ordered Cs0.5Rb0.5Te [Pmc21]; HSE06 hybrid DFT; unit cell volume (8 atoms) 353.9 Å³
SrI2 [C2/m]; DFT-LDA; unit cell volume 1551 Å³; number of atoms in the cell 30
YZnGa3 [I4mm]; HSE06 hybrid DFT; unit cell volume 187.8 Å³; number of formula units Z 2; volume per atom 18.78 Å³
TiV3Rh4 [I4/mmm]; GGA-PBEsol; unit cell volume (Z = 2) 217.3 Å³; volume per atom 13.58 Å³
Sc2RhO5 [C2/c]; HSE06 hybrid DFT; volume of the unit cell 368.3 Å³; number of formula units Z 4
zinc-blende ZnS [F-43m]; GGA-PBE; unit-cell volume 161.4 Å³; number of formula units Z 4
ScRhPt2 [P4/mmm]; r2SCAN meta-GGA; cell volume (4 atoms) 61.58 Å³
Ti6Fe4ZnIn [I4/mmm]; r2SCAN+rVV10; conventional cell volume 336.6 Å³; number of atoms in the cell 24
HfNF [R-3m]; r2SCAN+rVV10; unit-cell volume (hexagonal axes) 205.4 Å³; number of formula units Z 6
HgTeO4 [P2/c]; HSEsol; conventional cell volume 167.8 Å³; number of atoms in the cell 12
Sn8Ge7MoF48 [Fmmm]; r2SCAN0; cell volume V 4659 Å³; number of formula units Z 4; volume per atom 18.20 Å³
BaZn2Si [R3m]; BEEF-vdW; volume of the conventional unit cell (hexagonal axes, Z = 3) 301.3 Å³; volume per atom 25.11 Å³
Zr3MoPd2Si3 [Amm2]; HSEsol; cell volume V (18 atoms) 289.6 Å³
BaIrO3 [Pm-3m]; revTPSS; unit cell volume 65.10 Å³; number of formula units Z 1
Ra2SrS3 [Immm]; GGA-PBEsol; unit cell volume (Z = 2) 384.4 Å³
Na2CeO3 [C2/c]; r2SCAN meta-GGA; cell volume (48 atoms) 683.0 Å³
RbMo3Se3 [P63/m]; r2SCAN meta-GGA; volume of the unit cell 345.7 Å³; number of formula units Z 2
La4Ti5TcO18 [P-3]; HSE06 hybrid DFT; conventional cell volume 348.3 Å³; number of atoms in the cell 28
BiHF2 [P4/mmm]; SevenNet-l3i5 (machine-learned potential); conventional cell volume (4 atoms) 86.58 Å³; volume per atom 21.65 Å³
BiSbV2O8 [P2]; HSE06 hybrid DFT; unit-cell volume (12 atoms) 207.9 Å³
TaIrRhAl [I-4m2]; PET-OMAD-S (machine-learned potential); volume of the unit cell 117.3 Å³; number of formula units Z 2
Ca3Y3P3TeS2 [Cm]; GGA-PBEsol; volume of the conventional unit cell 571.0 Å³; number of atoms in the cell 24
In2RuO6 [P42/mnm]; r2SCAN meta-GGA; cell volume V 219.4 Å³; number of formula units Z 2
KHIF [Cm]; r2SCAN+rVV10; unit cell volume 190.4 Å³; number of formula units Z 2
Li2MgIn [Fm-3m]; HSE06 hybrid DFT; unit-cell volume 298.3 Å³; number of atoms in the cell 16
ZrSiC2 [P63mc]; GGA-PBEsol; volume of the unit cell (Z = 2) 105.1 Å³; volume per atom 13.13 Å³
BiInS3 [P21/m]; PET-OMat-S (machine-learned potential); unit cell volume 264.9 Å³; number of atoms in the cell 10
SrCr2As2 [I4/mmm]; GGA-PBE; cell volume V 202.0 Å³; number of formula units Z 2; volume per atom 20.20 Å³
CsO [Immm]; vdW-DF-C09; unit cell volume 192.8 Å³; number of atoms in the cell 8
CsBaI3 [Pm-3m]; SevenNet-0+D3(BJ) (machine-learned potential); volume of the conventional unit cell (Z = 1) 286.8 Å³; volume per atom 57.36 Å³
LuMoO4Cl [P-1]; r2SCAN meta-GGA; unit cell volume 234.1 Å³; number of formula units Z 2
layered α-LiAlO2; r2SCAN+D4; conventional cell volume (hexagonal axes, 12 atoms) 95.04 Å³